{"formula": "CdPo", "sg": "F4̄3m, #216", "xc": "r²SCAN+rVV10", "net moment [μB/formula unit]": 0.00}